Computed values

We ran PET-MAD-S 1.6 (machine-learned potential) on thallium lead triiodide (TlPbI3) in Cmcm and found that its volume of the conventional unit cell is 844.8 Å³ and its number of formula units Z is 4.

When WMoTe4 in Cmm2 is calculated with r2SCAN+rVV10, the volume of the unit cell is 317.2 Å³ and the number of formula units Z is 2.

When BaPt2Si2 in C2/m is calculated with r2SCAN, the unit cell volume is 224.6 Å³ and the number of atoms in the cell is 10.

We ran r2SCAN+rVV10 on TiSn3S4Se4 in Pm and found that its unit cell volume (12 atoms) is 289.4 Å³.

When Fe2B2O5 in P-1 is calculated with HSE06, the volume of the conventional unit cell (18 atoms) is 182.3 Å³.

When SnGeSe2 in Pmc21 is calculated with rev-vdW-DF2, the unit cell volume is 202.5 Å³, the number of formula units Z is 2 and the volume per atom is 25.31 Å³.

We ran MACE-MPA-0 (machine-learned potential) on Pt6Mn5Al in C2/m (remark: not the ground state) and found that its unit cell volume is 362.9 Å³ and its number of formula units Z is 2.

We ran PBEsol on the strontium copper palladium chloride Sr2CuPdCl8 in Fmmm (remark: not the ground state) and found that its unit cell volume (48 atoms) is 1169 Å³ and its volume per atom is 24.36 Å³.

We ran PET-MAD-S 1.6 (machine-learned potential) on Au2S in Pn-3m and found that its unit cell volume (Z = 2) is 148.9 Å³.

When TaIrCo2 intermetallic in P4/mmm is calculated with PBE, the cell volume V is 52.65 Å³ and the number of formula units Z is 1.

We ran r2SCAN on MnZn3Se4 in P-42m and found that its unit cell volume is 186.9 Å³ and its number of atoms in the cell is 8.

When ZnMg4SeTe4 in Imm2 is calculated with PBEsol, the volume of the unit cell is 614.6 Å³ and the number of formula units Z is 2.

We ran mBEEF on the scandium indium sulfide Sc2InS in R3m and found that its cell volume (hexagonal axes) is 252.7 Å³ and its number of atoms in the cell is 12.

We ran r2SCAN on the scandium indium yttrium nitride Sc2InYN4 in Cmmm and found that its unit-cell volume is 201.8 Å³ and its number of formula units Z is 2.

We ran HSE06 on AgPt5 intermetallic in P4/mmm and found that its unit-cell volume (Z = 1) is 92.91 Å³ and its volume per atom is 15.48 Å³.

When YTh3 intermetallic in Pm-3m is calculated with PBEsol, the unit-cell volume is 122.2 Å³ and the number of formula units Z is 1.